{"compound": "double perovskite Sr2CdWO6", "space_group": "P21/c", "system": "temp. 300 K", "method": "DFT (r2SCAN)", "a-axis lattice thermal conductivity [W m-1 K-1]": 2.7, "κL along b [W m-1 K-1]": 2.5, "κL along c [W m-1 K-1]": 2.8}
{"compound": "trigonal intermetallic VWAl", "space_group": "P3m1", "method": "DFT (r2SCAN)", "stiffness matrix element C11 [GPa]": 369, "stiffness matrix element C12 [GPa]": 152, "stiffness matrix element C13 [GPa]": 103, "stiffness matrix element C33 [GPa]": 412, "stiffness matrix element C44 [GPa]": 86.6, "stiffness matrix element C14 [GPa]": -41.6}
{"compound": "C4H13Na5O16P2", "space_group": "C2/c", "method": "r2SCAN+rVV10", "hydrogen 1s occupation number per atom": 0.5, "H 1s-band center vs. VBM (occupied states) [eV]": -5.75, "carbon 2p occupation number per atom": 2.2, "C 2p-band center vs. VBM (occupied states) [eV]": -5.06, "phosphorus 3p occupation number per atom": 1.1, "P 3p-band center vs. VBM (occupied states) [eV]": -4.58}
{"compound": "glassy Zr16.67Si16.67O66.67", "system": "native O interstitial, average over sites", "method": "hybrid DFT (HSE06)", "remark": "this method missed its lab check; a learned potential made the glass", "ε_vert(+1→0) − E_VBM [eV]": 3.56, "vertical (Franck–Condon) +1 → 0 transition level below the CBM [eV]": 2.00, "ε_vert(-1→-2) − E_VBM [eV]": 3.84, "vertical (Franck–Condon) -1 → -2 transition level below the CBM [eV]": 1.73}
{"compound": "monoclinic Sc5TaN6 (scandium tantalum nitride)", "space_group": "C2/m", "method": "DFT (r2SCAN)", "remark": "metallic, and in good metals electrons carry most of the heat", "B/G": 1.29, "compressional wave velocity [km/s]": 8.86, "S-wave velocity VS [km/s]": 5.47, "average speed of sound [km/s]": 6.03, "Debye temperature [K]": 805, "minimum lattice contribution to the thermal conductivity [W m-1 K-1]": 2.2}
{"compound": "rhombohedral Ca3AtO6", "space_group": "R-3", "method": "hybrid DFT (HSE06)", "maximum absolute local magnetic moment on O (atomic-sphere integration) [μ_B]": 0.14}
{"compound": "glassy 25Al2O3–37.5HfO2–37.5SiO2 (mol%)", "method": "r2SCAN+rVV10", "remark": "a learned potential made the glass", "specific heat capacity in the harmonic approximation at 500 K [J g⁻¹ K⁻¹]": 0.575, "specific heat capacity in the harmonic approximation at 600 K [J g⁻¹ K⁻¹]": 0.604}
{"compound": "rhombohedral intermetallic MnGa", "space_group": "R-3m", "system": "temp. 600 K", "method": "DFT (r2SCAN)", "50% thermal conductivity accumulation frequency [cm⁻¹]": 46, "90% thermal conductivity accumulation frequency [cm⁻¹]": 150}
{"compound": "tetragonal CaCo2Si2 (calcium cobalt silicide)", "space_group": "I4/mmm", "method": "r2SCAN+DMFT at 600 K with a fixed double counting, paramagnetic", "energy gap from paramagnetic DMFT [eV]": 0.0, "m*/m_DFT from DMFT": 1.17}
{"compound": "V6IrAs", "space_group": "Pm-3", "method": "DFT (r2SCAN)", "ρ [g cm⁻³]": 8.91, "E_compound − E_competing phases [meV/atom]": 56, "E_coh [eV atom⁻¹]": 5.24, "density of states at the Fermi level [per eV per atom]": 1.04}
{"compound": "borohydride sodalite (Na4Al3Si3O12(BH4))", "method": "DFT (r2SCAN)", "B/G": 1.80, "compressional wave velocity [km/s]": 6.63, "S-wave velocity VS [km/s]": 3.75, "average speed of sound [km/s]": 4.17, "Debye temperature [K]": 530, "minimum lattice contribution to the thermal conductivity [W m-1 K-1]": 1.4}
{"compound": "Y2Fe2Sn2C", "space_group": "C2/m", "method": "DFT (r2SCAN)", "stiffness matrix element C11 [GPa]": 173, "stiffness matrix element C12 [GPa]": 58.1, "stiffness matrix element C13 [GPa]": 46.2, "stiffness matrix element C22 [GPa]": 113, "stiffness matrix element C23 [GPa]": 89.7, "stiffness matrix element C33 [GPa]": 145}
{"compound": "hexagonal ScAlCO", "space_group": "P63mc", "system": "Sc vacancy", "method": "r2SCAN with HSE06 band edges", "remark": "further charges may be stable", "luminescence band width at 300 K for capture of an electron by the defect with charge +3 [eV]": 0.48}
{"compound": "rhombohedral intermetallic MgPt6Al8", "space_group": "R-3", "method": "DFT (r2SCAN)", "Pt-5d N(EF) per eV per Pt atom": 0.11, "Al-3p N(EF) per eV per Al atom": 0.20}
{"compound": "tetragonal intermetallic LaNiIrSn2", "space_group": "P4/nmm", "method": "DFT (r2SCAN)", "interband contribution to ε2 at 3 eV": 11, "interband contribution to ε2 at 5 eV": 9.3}
{"compound": "C12H30Cl2N2NiO6", "space_group": "P-1", "method": "r2SCAN+rVV10", "Ni quadrupolar coupling constant CQ (absolute value) [MHz]": 21.5, "highest Ni NQR frequency [MHz]": 11.1, "principal component of the electric field gradient at the chlorine site [×10²¹ V/m²]": 2.40, "chlorine electric field gradient (EFG) asymmetry parameter": 0.98, "Cl quadrupolar coupling constant CQ (absolute value) [MHz]": 4.74, "highest Cl NQR frequency [MHz]": 2.72}
{"compound": "trigonal Cs2NdTbTe4 (cesium neodymium terbium telluride)", "space_group": "P-3m1", "method": "r2SCAN+rVV10 shifted to the HSE06 gap", "long-wavelength limit of the optical refractive index n∞": 2.48, "ε_inf": 6.14, "refractive index n (λ = 589 nm)": 2.79, "long-wavelength refractive-index anisotropy": 0.115, "birefringence at a wavelength of 589 nm": 0.224, "direct absorption onset at α = 1 μm⁻¹ [eV]": 2.63}
{"compound": "Ta2MoSeS5", "space_group": "Cm", "method": "hybrid DFT (HSE06)", "calculated Eg [eV]": 0.00}
{"compound": "Cd2Mn3O8", "space_group": "C2/m", "system": "at 300 K", "method": "r2SCAN+U", "median free path ℓ of the phonons that carry heat [nm]": 64, "median phonon group velocity (heat-carrying modes) [km/s]": 3.3, "κ-weighted median phonon relaxation time [ps]": 19}
{"compound": "rhombohedral AgBi2IrO6 (silver bismuth iridium oxide)", "space_group": "R3", "method": "DFT (r2SCAN)", "iridium 5d occupation number per atom": 6.6, "EF-referenced center of mass of the occupied Ir 5d partial DOS [eV]": -3.79, "oxygen 2p occupation number per atom": 4.9, "EF-referenced center of mass of the occupied O 2p partial DOS [eV]": -4.34}
{"compound": "glassy Si42.86N57.14", "system": "Na interstitial, average over sites", "method": "DFT (r2SCAN)", "remark": "the same calculation in HSE06 failed its lab check in oxides; a learned potential made the glass", "(+/0) charge transition level above the VBM [eV]": 2.12}
{"compound": "scheelite-type yttrium orthovanadate", "space_group": "I41/a", "system": "-3% biaxial strain in (100), no Poisson relaxation", "method": "DFT (r2SCAN)", "lowest optical-branch frequency at the BZ center (negative for an imaginary mode) [cm⁻¹]": 157.9, "direction-averaged optical dielectric constant": 4.745, "isotropically averaged refractive index n(λ → ∞)": 2.178, "expt.": "unstrained YVO4 (tetragonal, I41/amd): refractive index 2.1 (single crystal, average index)"}
{"compound": "orthorhombic intermetallic Pd5ZnIn2", "space_group": "Pbam", "method": "DFT (r2SCAN)", "unscreened free-carrier plasma energy ħω_p [eV]": 4.11, "minimum Drude plasma frequency over polarization directions [eV]": 3.88, "Q_LSP (−ε′/ε″) at 633 nm": 0.72, "fraction of incident sunlight absorbed by an opaque specimen [%]": 33, "daylight transmission at 10 nm thickness [%]": 29, "spectral width of the indefinite-permittivity range [eV]": 0.00}
{"compound": "monoclinic GaIrS3 (gallium iridium sulfide)", "space_group": "P21/m", "method": "r2SCAN+rVV10", "cell volume per atom [Å³/atom]": 20.0}
{"compound": "Ca2MgNi4Sb3", "space_group": "P-4m2", "method": "DFT (r2SCAN)", "interband contribution to ε2 at 3 eV": 6.9, "interband contribution to ε2 at 5 eV": 6.4}
{"compound": "tetragonal intermetallic Mg3Pt12In", "space_group": "P4/mmm", "method": "DFT (r2SCAN)", "position of the reflectivity dip [nm]": 670, "minimum reflectance of the dip [%]": 61}
{"compound": "rhombohedral ScSiSe3", "space_group": "R-3", "system": "H interstitial, at the chemical potential limit most favorable to the defect", "method": "r2SCAN+rVV10 with HSE06 band edges", "midgap formation energy [eV]": 1.38}
{"compound": "monoclinic Cu2MgSiTe3S", "space_group": "Cm", "system": "F replacing Te, 4b position, fractional coordinates 0.13, 0.24, 0.74", "method": "r2SCAN+rVV10 with HSE06 band edges", "(+/−) charge transition level above the VBM [eV]": 0.87, "(+/−) charge transition level below the CBM [eV]": 0.85}
{"compound": "CrPd2Au", "space_group": "P4/mmm", "method": "DFT (r2SCAN)", "absolute local spin moment on Cr including SOC [μ_B]": 3.61}
{"compound": "tetragonal intermetallic Sr2PtAu3Al4", "space_group": "P-4m2", "method": "DFT (r2SCAN)", "interband contribution to ε2 at 0.5 eV": 70, "interband contribution to ε2 at 0.75 eV": 65, "interband contribution to ε2 at 1 eV": 45, "interband contribution to ε2 at 1.25 eV": 26, "interband contribution to ε2 at 1.5 eV": 21, "interband contribution to ε2 at 2 eV": 14}
{"compound": "La9CSb5O4", "space_group": "P4/n", "method": "r2SCAN+rVV10", "nearest-neighbour bond length d(La–O) [Å]": 2.31, "nearest-neighbour bond length d(La–C) [Å]": 2.36, "nearest-neighbour bond length d(La–Sb) [Å]": 3.30}
{"compound": "monoclinic LiO8 (lithium oxide)", "space_group": "Cm", "system": "shear strain of +3% between the [010] and [100] directions", "method": "DFT-PBEsol", "lowest optical-branch frequency at the BZ center (negative for an imaginary mode) [cm⁻¹]": 31.66}